Compound & Symmetry & Theory & r2SCAN-BTE κ_l ∥ a at 300 K [W/m·K] & r2SCAN lattice thermal conductivity κ_L in the b direction at 300 K from the phonon Boltzmann equation [W/m·K] & κ_L,c(300 K) from DFT (r2SCAN) + phonon BTE [W/m·K] & Λ_50 at 300 K (phonon BTE, r2SCAN) [nm] & κ_L (avg., isotopically pure, 300 K, r2SCAN-BTE) [W/m·K] & τ_4ph⁻¹/τ_tot⁻¹ for heat-carrying modes (r2SCAN-BTE, T = 300 K) [%] \\
\hline
ZnGeTeO6 & No. 149 & r²SCAN & 8.93 & 8.93 & 5.48 & 26.8 & 7.92 & 12.9 \\